First-principles data

Within r²SCAN+rVV10, C<sub>9</sub>H<sub>18</sub>S<sub>2</sub>Te (P2<sub>1</sub>, monoclinic) is found to have an energy above hull (E<sub>hull</sub>) of 97 meV atom⁻¹, a cohesive energy of the solid of 4.10 eV/atom, a ρ<sub>calc</sub> of 1.85 g/cm³ and a ΔE<sub>f</sub> with SOC of -0.096 eV/atom. Within r²SCAN+rVV10, C20H14S2 (P-1) is found to have an energy above hull (E<sub>hull</sub>) of 172 meV atom⁻¹, a cohesive energy of the solid of 5.32 eV/atom and a ρ<sub>calc</sub> of 1.41 g/cm³.